First-principles data

When As$_{2}$PbSn (R3m) is calculated with PBE+D3(BJ), the unit cell volume (hexagonal axes) is 405.0 Å³ and the number of atoms in the cell is 12.

When cubic AlSb is calculated with PET-OMAD-S (machine-learned potential), the unit cell volume (8 atoms) is 233.2 Å³.

We ran PBEsol on AlIn$_{3}$N$_{6}$Sc$_{2}$ (P2/m) and found that its unit cell volume (12 atoms) is 137.4 Å³.

When FeMn2Ni (P4/mmm) is calculated with LDA, the unit cell volume (4 atoms) is 39.56 Å³.

We ran PBE on sphalerite-type CdTe and found that its unit cell volume is 291.4 Å³ and its number of formula units Z is 4.

We ran r2SCAN on C$_{4}$Lu$_{3}$Os (Immm) and found that its unit cell volume is 205.6 Å³ and its number of formula units Z is 2.

When HgCd4STe4 (R3m) is calculated with HSE06, the unit cell volume (hexagonal axes, 30 atoms) is 997.6 Å³.

We ran PBE on CdTe$_{3}$Zn$_{2}$ (Imm2) and found that its unit cell volume is 379.9 Å³, its number of atoms in the cell is 12 and its volume per atom is 31.65 Å³.

We ran PBEsol on CuTaS3 (Pnma) and found that its unit cell volume (20 atoms) is 380.1 Å³.

We ran r2SCAN on Cd$_{2}$MgSrZn$_{2}$ (P-3m1) and found that its unit cell volume (6 atoms) is 139.7 Å³ and its volume per atom is 23.28 Å³.

We ran r2SCAN+rVV10 on BaGe7N10 (Pc) and found that its unit cell volume is 496.1 Å³ and its number of atoms in the cell is 36.

We ran PBE on B$_{2}$O$_{6}$RbTa (Pmn2$_{1}$) and found that its unit cell volume (20 atoms) is 292.2 Å³ and its volume per atom is 14.61 Å³.

We ran r2SCAN+U+rVV10 on O$_{3}$Ti$_{2}$ (C2/c) and found that its unit cell volume is 212.4 Å³ and its number of atoms in the cell is 20.

We ran PET-MAD-S 1.6 (machine-learned potential) on C$_{2}$Ge$_{2}$Nb$_{5}$Sn (R3m) and found that its unit cell volume (hexagonal axes) is 537.5 Å³ and its number of atoms in the cell is 30.

We ran PBEsol on CsTlGeCl5Br (Imm2) and found that its unit cell volume (18 atoms) is 508.1 Å³.

When Fe5PtNi2 (I4/mmm) is calculated with PET-OMat-S (machine-learned potential), the unit cell volume (Z = 2) is 194.2 Å³.